Computed values

At the DFT-r2SCAN level, Pt3B2 (R-3c) shows a volume of the conventional unit cell (hexagonal axes) of 368.4 Å³ and a number of atoms in the cell of 30.
According to DFT-HSE06, triclinic Ga3 Mn1 O6 (P-1, triclinic) has a volume of the conventional unit cell (Z = 2) of 216.8 Å³ and a volume per atom of 10.84 Å³.
At the DFT-r2SCAN level, rhombohedral Cu2 Ga1 In1 O4 (R-3m, rhombohedral) shows a conventional cell volume (hexagonal axes, 48 atoms) of 588.8 Å³ and a volume per atom of 12.27 Å³.
According to r2SCANh, orthorhombic Cd2 Hg1 S3 (Fdd2, orthorhombic) has a volume of the unit cell of 2444 Å³, a number of atoms in the cell of 96 and a volume per atom of 25.46 Å³.
According to DFT-r2SCAN, Ca3Au4Sn4 (Immm) has a cell volume (Z = 2) of 528.0 Å³.
At the DFT-r2SCAN level, orthorhombic Lu1 Zn3 (Pnma, orthorhombic) shows a unit cell volume of 274.4 Å³ and a number of formula units Z of 4.
At the RPBE level, zinc-blende niobium(III) nitride shows a cell volume V of 110.0 Å³, a number of formula units Z of 4 and a volume per atom of 13.75 Å³.
According to revPBE0, monoclinic K4 Pd1 Pt1 S4 (Cm, monoclinic) has a unit cell volume (Z = 2) of 517.2 Å³.
According to DFT-r2SCAN, orthorhombic strontium lutetium oxide (Cmcm, orthorhombic) has a cell volume V of 397.0 Å³ and a number of formula units Z of 4.
At the PW91 level, CaC2-type barium dioxide shows a unit cell volume of 103.0 Å³, a number of formula units Z of 2 and a volume per atom of 17.16 Å³.
At the DFT-PBEsol level, cubic Co1 Ti1 (Pm-3m, cubic) (remark: not the ground state) shows a volume of the conventional unit cell of 25.29 Å³, a number of atoms in the cell of 2 and a volume per atom of 12.65 Å³.
At the DFT-r2SCAN level, tetragonal Mg2 Mn1 N4 Ru1 (P4/mmm, tetragonal) shows a cell volume of 75.20 Å³ and a number of formula units Z of 1.
According to PET-MAD-S 1.6 (machine-learned potential), tetragonal Nb3 P2 (P4/mbm, tetragonal) has a unit cell volume (Z = 2) of 154.5 Å³.
According to PET-OMAD-S (machine-learned potential), orthorhombic Cd1 Hg2 Mg2 Te5 (C222, orthorhombic) has a cell volume V of 1360 Å³ and a number of formula units Z of 4.
According to DFT-r2SCAN, orthorhombic B1 Ho2 Pt8 (Amm2, orthorhombic) has a volume of the conventional unit cell (Z = 2) of 374.0 Å³.
At the r2SCAN+rVV10 level, orthorhombic Gd2 Li2 Sb2 Se9 (Pbam, orthorhombic) shows a volume of the conventional unit cell (30 atoms) of 758.4 Å³ and a volume per atom of 25.28 Å³.
At the HISS level, monoclinic As3 In4 N1 (Cm, monoclinic) shows a cell volume (Z = 2) of 385.5 Å³.
According to r2SCAN+rVV10, monoclinic Se2 Si1 Sr2 Te2 (P2_1/m, monoclinic) has a volume of the unit cell of 423.2 Å³, a number of atoms in the cell of 14 and a volume per atom of 30.23 Å³.
According to DFT (LDA), rhombohedral Cs2 N2 Se1 (R-3m, rhombohedral) has a volume of the conventional unit cell (hexagonal axes, 15 atoms) of 411.0 Å³.
According to r2SCAN+SOC, monoclinic As1 Ba1 Bi1 (P2_1/m, monoclinic) has a unit cell volume (6 atoms) of 205.3 Å³.
At the mBEEF level, Pd2NiSi6 (P-3m1) shows a unit cell volume (9 atoms) of 132.9 Å³.
According to DFT-r2SCAN, tetragonal zinc silicon diarsenide (P-42c, tetragonal) has a unit cell volume of 343.2 Å³ and a number of atoms in the cell of 16.
According to DFT (LDA), MgAl7 (R-3m) has a volume of the unit cell (hexagonal axes) of 394.7 Å³ and a number of formula units Z of 3.
At the DFT (LDA) level, orthorhombic As1 B4 N3 (Pmm2, orthorhombic) shows a unit cell volume (Z = 1) of 84.39 Å³.